{"compound": "Na2NdPmTe4", "space_group": "P2/m", "method": "HSE06", "remark": "4f levels left out", "theoretical lowest direct bandgap [eV]": 1.71, "theoretical energy gap including spin-orbit interaction [eV]": 1.42, "theoretical smallest same-k valence-to-conduction gap with SOC [eV]": 1.42}
{"compound": "francium potassium molybdenum fluoride (Fr2KMo3F12)", "space_group": "No. 166", "method": "r²SCAN+U", "theoretical lowest direct bandgap [eV]": 3.49, "theoretical energy gap including spin-orbit interaction [eV]": 3.47}